First-principles data

Sc3AlN2 in P63/mmc, C substituting for N, 1 in 16
functional: HSE
ΔE_sub: 2.64 eV

AsOF in Cc
functional: HSE06+BSE
E_b (lowest direct exciton): 1.231 eV
energy of the lowest optically active exciton: 4.418 eV
n_BSE(589 nm): 1.901

magnesium silicon diphosphide in Pna21, magnesium monovacancy (V_{Mg})
functional: r²SCAN with HSE06 band edges
remark: further charges may be stable
trap level E_t − E_v (-/2-): 1.16 eV
trap depth E_c − E_t (-/2-): 1.38 eV

barium carbonate in R3m
functional: r²SCAN
maximum longitudinal piezoelectric stress coefficient: 0.60 C/m²
maximum longitudinal piezoelectric strain coefficient: 23.7 pC/N
maximum piezoelectric strain constant in shear: 21.6 pC/N
abs(d_h): 16.7 pC/N
highest longitudinal piezoelectric coefficient g: 336 mV m/N
max. thickness-mode k²: 14.8 %

Sc3AlO in P63/mmc
functional: HSE
density of states N(E) averaged over approximately E_F ± 0.2 eV: 0.719 states/eV per atom
G_VRH: 69.80 GPa
aggregate Young's modulus Y (VRH): 169.2 GPa
elastic modulus C11: 201.3 GPa
elastic modulus C12: 53.94 GPa
elastic modulus C13: 41.00 GPa

orthorhombic AlGaN2(110) [wurtzite (10-10)] on a cubic C(100) substrate
functional: r²SCAN+rVV10 with HSE06 band edges
hole barrier from AlGaN2 into C: -1.55 eV
electron barrier from C into AlGaN2: -2.46 eV

fcc Cu(110) on a L12 Ni3Si(110) substrate, lattice match 3
functional: r²SCAN+rVV10
work of interfacial separation: 4.96 J/m²
shortest nearest-neighbour distance across the interface: 2.48 Å
Φ(Cu) − Φ(Ni3Si): 0.0606 eV

NiFeO3 in R3
functional: r²SCAN+U
mean Bader effective charge Q_B of Ni: 1.38 e
mean Bader effective charge Q_B of Fe: 1.94 e
mean Bader effective charge Q_B of O: -1.11 e

Sr3(BO3)P in P63/mmc, temperature: 600 K
functional: r²SCAN
κ_ph ∥ a: 1.6 W/(m·K)
phonon thermal conductivity along b: 1.6 W/(m·K)
c-axis lattice thermal conductivity: 1.5 W/(m·K)

CaMn2O5 in Pmmn, lattice parameters set to CaV2O5 values
functional: r²SCAN
mean nearest-neighbour (NN) spacing: 1.851 Å
d_avg (Mn site to first-shell neighbours): 1.704 Å

Cs3KCr2Br9 in P-3m1
functional: r²SCAN+U+rVV10
hole effective mass in the ab plane: 1.2 m0
c-axis hole effective mass: 1.6 m0

monoclinic FeNbO4 in P2/c
functional: r²SCAN+U
G: 79.2 GPa
Young's modulus of elasticity: 210 GPa
Poisson's ratio ν: 0.33
mass density: 5.38 g/cm³
B: 200 GPa
universal anisotropy: 0.31

RbKV2Br8 in R-3
functional: r²SCAN+U+rVV10
heat of formation: -1.30 eV atom⁻¹

MgAl2Cl8 in C2/c
functional: HSE
calculated E_gap: 6.62 eV

LiNbO3-type magnesium metastannate, neutral magnesium monovacancy (V_{Mg}), Mg-rich
functional: r²SCAN
ΔE_f: 9.84 eV

Hf3Mn2Ir in P4/mmm
functional: r²SCAN
magnetisation μ_0M: 0.078 T
electron spin polarisation at ε_F: -68 %

titanyl fluoride in C2221
functional: r²SCAN+rVV10
highest lattice vibrational frequency: 1031 cm⁻¹
highest long-wavelength LO phonon frequency ω_LO: 1031 cm⁻¹
phonon band centre: 352 cm⁻¹
Debye temperature θ_D from the average phonon frequency: 675 K
max. phononic bandgap width: 0 cm⁻¹
zero-point energy: 65.4 meV per atom

KAgMg2Cl6 in C2/c
functional: r²SCAN+rVV10
electric field gradient V_zz at Mg: -0.49 ×10²¹ V/m²
EFG asymmetry parameter η at the Mg site: 0.75
unsigned quadrupole coupling constant (QCC) of Mg: 2.35 MHz
highest nuclear quadrupole resonance frequency of magnesium: 0.647 MHz

YAgW2O8 in P-1
functional: r²SCAN
single-crystal elastic constant C45: 13.5 GPa
single-crystal elastic constant C46: -15.6 GPa
single-crystal elastic constant C56: -7.4 GPa

FeZn5 in R32
functional: GGA-PBEsol
remark: not the ground state
V/N: 13.0 Å³ per atom

Ba2TaVO6 in I4/mmm
functional: r²SCAN+U
nearest-neighbour Ta–O distance: 1.99 Å
nearest-neighbour V–O distance: 2.02 Å
nearest-neighbour Ba–O distance: 2.84 Å

CaTiSeO6 in P-31m
functional: LAK
remark: doubtful: it includes the strain energy of another functional's geometry
heat of formation: -2.00 eV atom⁻¹

Sr2Pd4CuGe3 in P-4m2
functional: r²SCAN
single-crystal elastic constant C11: 134 GPa
single-crystal elastic constant C12: 58.9 GPa
single-crystal elastic constant C13: 88.4 GPa
single-crystal elastic constant C33: 124 GPa
single-crystal elastic constant C44: 35.6 GPa
single-crystal elastic constant C66: 16.2 GPa

La2CuAsS5 in Cmc21
functional: r²SCAN
m_h* along b: 0.72 m0
c-axis hole effective mass: 0.79 m0
hole effective mass along the a axis: 0.89 m0

La4CoO8 in C2/c
functional: r²SCAN+U
band-gap shift per unit pressure: -23.8 meV/GPa
calculated change in band gap per unit volumetric strain: 2.69 eV
calculated V(∂E_g^dir/∂V): 2.75 eV
normalized volume derivative of the magnetic moment, (V/M)(dM/dV): 0.77
B: 113 GPa

Ta2O5-Sc2O3 glass (molar ratio 56:44)
functional: r²SCAN+rVV10
remark: a learned potential made the glass
minimum thermal conductivity at 300 K (Cahill-Pohl model): 0.93 W/(m·K)
Cahill-Pohl minimum thermal conductivity at high temperature: 1.0 W/(m·K)
P-wave velocity V_P: 4.94 km/s
shear wave speed: 2.59 km/s

hexagonal MoP(0001) on trigonal Ge2Sb2Te5(0001)
functional: r²SCAN+rVV10 with HSE06 band edges
remark: this method failed a lab check: a barrier's change between two metals on one substrate
n-SBH: 0.08 eV
p-SBH: 0.26 eV

Sr2MgGeN in P4/mmm
functional: r²SCAN
Drude plasma energy ħΩ_p: 2.79 eV
v_F,rms: 4.72 ×10⁵ m/s
ρ_0λ product: 31.9 ×10⁻¹⁶ Ω m²
ω_p,min: 1.66 eV
maximum plasma frequency: 4.23 eV
product of bulk resistivity and mean free path (ρ_0λ) along the optimal axis: 15.4 ×10⁻¹⁶ Ω m²

HfSnO4 in Pmmm, (1 1 0) surface plane
functional: r²SCAN
surface energy: 1.47 J/m²

Ca2CoAlO6 in C2/m
functional: OFR2
net magnetic moment μ: 0.20 μB per atom

RbIrCdH6 in P312
functional: r²SCAN
heat of formation: -0.27 eV atom⁻¹

C5H5NO3SZn in P21/c
functional: r²SCAN+rVV10
electric field gradient V_zz at N: -6.29 ×10²¹ V/m²
EFG asymmetry parameter η at the N site: 0.14
unsigned quadrupole coupling constant (QCC) of N: 3.11 MHz
highest nuclear quadrupole resonance frequency of nitrogen: 2.44 MHz
electric field gradient V_zz at Zn: -2.68 ×10²¹ V/m²
EFG asymmetry parameter η at the Zn site: 0.41